Simulation summary

r²SCAN run on BaTa2O6 in P4/m finished: volume of the unit cell (Z = 5) = 626.9 Å³, volume per atom = 13.93 Å³